First-principles data

Formula	Symmetry	Functional	Result
orthorhombic TlInO2F2	F222	r2SCAN meta-GGA	unit cell volume 642.7 Å³; number of atoms in the cell 48; volume per atom 13.39 Å³
rhombohedral InCrSe3	R3m	r²SCAN+rVV10	unit cell volume (hexagonal axes, Z = 3) 367.0 Å³; volume per atom 24.47 Å³
tetragonal Ga2AlSb3	I-4m2	DFT (PBE)	cell volume (Z = 2) 359.7 Å³
monoclinic Ti4NbWAl6	C2/m	PET-OMat-S (machine-learned potential)	volume of the conventional unit cell (24 atoms) 387.2 Å³
Cs2CuFeBr6	I4/mmm	r²SCAN+U+rVV10	unit-cell volume 578.4 Å³; number of atoms in the cell 20
Pd4Cu5	I4/mmm	r²SCAN+D3(BJ)	unit cell volume (18 atoms) 231.6 Å³; volume per atom 12.87 Å³
monoclinic AlGeO2N	Cc	r2SCAN meta-GGA	cell volume V (Z = 4) 185.4 Å³
tetragonal KAsN2	I-42d	r2SCAN meta-GGA	unit-cell volume (16 atoms) 231.2 Å³
rhombohedral yttrium oxychloride	R-3m	rev-vdW-DF2	unit cell volume (hexagonal axes) 345.8 Å³; number of atoms in the cell 18; volume per atom 19.21 Å³
rhombohedral Sc4RuCu2Ga	R-3m	r2SCAN meta-GGA	conventional cell volume (hexagonal axes, 24 atoms) 415.7 Å³
orthorhombic CuBSe2	Pna2_1	r2SCAN meta-GGA	volume of the unit cell (16 atoms) 271.3 Å³; volume per atom 16.96 Å³
orthorhombic Li2NpO4	Pnma	r²SCAN+U	unit cell volume 320.0 Å³; number of atoms in the cell 28